Computed values

According to PET-OMat-S (machine-learned potential), AsGa₂In₂P₃ (R3m) has a formation energy from the elements of -0.27 eV per atom.
At the MACE-MPA-0 (machine-learned potential) level, Br₂CoCuI₂ (P1) shows a formation energy from the elements of -0.39 eV per atom.
According to MS0, ScO2 (C2/m) (remark: doubtful: it includes the strain energy of another functional's geometry) has a formation energy from the elements of -3.17 eV per atom.
At the DFT (r2SCAN) level, the silver niobium selenide Ag₂Nb₃Se₆ (Pbcn) shows a formation energy from the elements of -0.79 eV per atom.
According to DFT (r2SCAN), the scandium indium gallium oxide ScIn₂GaO₆ (Pna2₁) has a formation energy from the elements of -2.36 eV per atom.
At the r2SCAN+rVV10 level, Sr2Ir3Ge3 (P63/mcm) shows a formation energy from the elements of -0.38 eV per atom.
According to DFT (PBEsol), intermetallic MnNi₆Ga (P6̄m2) has a formation energy from the elements of -0.17 eV per atom.
At the DFT (r2SCAN) level, Ba2Mg(OH)6 (P21/c) shows a formation energy from the elements of -1.93 eV per atom.